{"compound": "monoclinic CoInO4", "space_group": "P21/c", "method": "HSE", "remark": "another spin order may be lower", "total spin moment [μB per formula unit]": 2.00}
{"compound": "tetragonal Gd2NiAl4Si2", "space_group": "I4/mmm", "method": "GGA-PBEsol", "remark": "another spin order may be lower", "total spin moment [μB per formula unit]": 14.02}
{"compound": "tetragonal GdTaO4 (gadolinium tantalate)", "space_group": "I41/a", "method": "r²SCAN", "total spin moment [μB per formula unit]": 0.00}
{"compound": "Y15NiGe16O56", "space_group": "Cm", "method": "r²SCAN", "remark": "the magnetic order is undecided", "total spin moment [μB per formula unit]": 3.00}
{"compound": "rhombohedral WVTe4", "space_group": "R3m", "method": "HSE", "remark": "another spin order may be lower", "total spin moment [μB per formula unit]": 1.00}
{"compound": "rhombohedral HgGa4P4Se", "space_group": "R3m", "method": "r²SCAN", "total spin moment [μB per formula unit]": 0.00}
{"compound": "tetragonal CdGaAlSiAs4", "space_group": "P-421m", "method": "r2SCANh", "total spin moment [μB per formula unit]": 0.00}
{"compound": "monoclinic FeMnPtNi", "space_group": "P2/m", "method": "GGA-PBE", "remark": "not the ground state", "total spin moment [μB per formula unit]": 5.77}
{"compound": "orthorhombic NaNiAl2", "space_group": "Cmcm", "method": "r²SCAN", "total spin moment [μB per formula unit]": 0.00}
{"compound": "orthorhombic Gd2WO6", "space_group": "P212121", "method": "r2SCAN+U", "remark": "the magnetic order is undecided", "total spin moment [μB per formula unit]": 0.00}
{"compound": "tetragonal UPd2Ge2", "space_group": "I4/mmm", "method": "r²SCAN", "remark": "not the ground state", "total spin moment [μB per formula unit]": 2.66}
{"compound": "rhombohedral SiPCl", "space_group": "R3m", "method": "r2SCAN+rVV10", "total spin moment [μB per formula unit]": 0.00}
{"compound": "monoclinic Sc4BN5", "space_group": "P21/c", "method": "r²SCAN", "total spin moment [μB per formula unit]": 0.00}
{"compound": "monoclinic Co6Zn5Ge", "space_group": "P2/m", "method": "r²SCAN", "total spin moment [μB per formula unit]": 9.10}
{"compound": "Sc2AlSi2", "space_group": "P4/mbm", "method": "GGA-PBEsol", "total spin moment [μB per formula unit]": 0.00}
{"compound": "monoclinic NaScTi2Se2S4", "space_group": "C2/m", "method": "r²SCAN", "total spin moment [μB per formula unit]": 0.00}
{"compound": "rhombohedral Mo6Be2C7", "space_group": "R-3m", "method": "r²SCAN", "total spin moment [μB per formula unit]": 0.00}
{"compound": "orthorhombic NdPdGa", "space_group": "Pnma", "method": "r²SCAN", "remark": "4f moments left out", "total spin moment [μB per formula unit]": 0.00}
{"compound": "trigonal CaH2 (calcium hydride)", "space_group": "P-3m1", "method": "HSE06+D3", "total spin moment [μB per formula unit]": 0.00}
{"compound": "monoclinic Hf2Ti2N3", "space_group": "C2/m", "method": "r²SCAN", "total spin moment [μB per formula unit]": 0.00}
{"compound": "triclinic NaHg2MnCl8", "space_group": "P-1", "method": "r2SCAN+U+rVV10", "total spin moment [μB per formula unit]": 4.00}
{"compound": "cubic Ba2CuHg", "space_group": "Fm-3m", "method": "r²SCAN", "total spin moment [μB per formula unit]": 0.00}
{"compound": "Ba3Ca2Ti2O9", "space_group": "R-3m", "method": "r²SCAN", "total spin moment [μB per formula unit]": 0.00}
{"compound": "LaBeBO4", "space_group": "P63", "method": "r²SCAN", "total spin moment [μB per formula unit]": 0.00}
{"compound": "rhombohedral NiInSb", "space_group": "R-3m", "method": "r²SCAN", "total spin moment [μB per formula unit]": 0.00}
{"compound": "cubic K3BiS3", "space_group": "P213", "method": "r2SCAN+rVV10", "total spin moment [μB per formula unit]": 0.00}
{"compound": "trigonal La2Pt6Al", "space_group": "P-3m1", "method": "r²SCAN", "total spin moment [μB per formula unit]": 0.00}
{"compound": "orthorhombic Na5InO4", "space_group": "Pmmn", "method": "HSE", "total spin moment [μB per formula unit]": 0.00}
{"compound": "trigonal SnReS3Se", "space_group": "P3m1", "method": "HSEsol", "remark": "another spin order may be lower", "total spin moment [μB per formula unit]": 3.0}
{"compound": "Na3TiCl6", "space_group": "P21/c", "method": "r2SCAN+U", "total spin moment [μB per formula unit]": 1.0}
{"compound": "InPaO4", "space_group": "R-3m", "method": "r²SCAN", "total spin moment [μB per formula unit]": 0.00}
{"compound": "rhombohedral Ba4AgAs", "space_group": "R-3m", "method": "r2SCAN+rVV10", "remark": "the magnetic order is undecided", "total spin moment [μB per formula unit]": 0.77}